First-principles data

With PBEsol, we obtain for Pb2ZrTiO6 [Pmm2] a unit-cell volume (10 atoms) of 135.8 Å³.
With PBEsol, we obtain for AlCo₂Sc₂ [Immm, orthorhombic] a unit-cell volume (Z = 2) of 153.5 Å³.
Calculations on Cu₃Pt₂Sr [P6/mmm, hexagonal] with r2SCAN yield a unit-cell volume of 101.5 Å³ and a number of atoms in the cell of 6.
Calculations on dolomite-type BaB₂SnO₆ with PW91 yield a unit-cell volume (hexagonal axes) of 398.3 Å³ and a number of atoms in the cell of 30.
Calculations on AuTlS₂ [P4bm, tetragonal] with HSE06 yield a unit-cell volume (Z = 2) of 210.5 Å³.
Calculations on Sn₃Hf₆C₄ [P6₃/mmc, hexagonal] with PBEsol yield a unit-cell volume of 421.5 Å³ and a number of atoms in the cell of 26.
Calculations on ordered Ge₂.₅Si₀.₅C [Pm, monoclinic] with r2SCAN yield a unit-cell volume of 137.0 Å³, a number of atoms in the cell of 8 and a volume per atom of 17.13 Å³.
Calculations on FeMnSi₄ [P4/mmm, tetragonal] with PBEsol yield a unit-cell volume of 74.59 Å³ and a number of atoms in the cell of 6.
Calculations on ordered ZnS₀.₈Te₀.₂ [I4̄m2, tetragonal] with Stillinger-Weber (force field) yield a unit-cell volume of 433.6 Å³, a number of atoms in the cell of 20 and a volume per atom of 21.68 Å³.
Calculations on MoSiN₂ [P3m1, trigonal] with r2SCAN yield a unit-cell volume (Z = 1) of 41.65 Å³ and a volume per atom of 10.41 Å³.
Calculations on Ti₂CaBaO₆ [Amm2, orthorhombic] with HSE06 yield a unit-cell volume of 243.6 Å³ and a number of atoms in the cell of 20.
With PBEsol, we obtain for In₃P₂As [Imm2, orthorhombic] a unit-cell volume (Z = 2) of 315.3 Å³.
With PBE+U, we obtain for RbCu2FeF6 [Fm-3m] a unit-cell volume of 724.4 Å³ and a number of atoms in the cell of 40.
Calculations on SnAl₂ZnP₄ [I4̄2m, tetragonal] with r2SCAN yield a unit-cell volume (Z = 2) of 344.3 Å³.
With r²SCAN+rVV10, we obtain for BiMg₂K₂Sb [P4mm, tetragonal] a unit-cell volume of 193.0 Å³ and a number of formula units Z of 1.
With PW91, we obtain for titanium orthosilicate (TiSiO₄) [Cmmm, orthorhombic] a unit-cell volume (12 atoms) of 112.1 Å³.